DFT results

r²SCAN predicts that Tm in contact with AlGaSb2(110) has an interface energy of -1.98 J/m².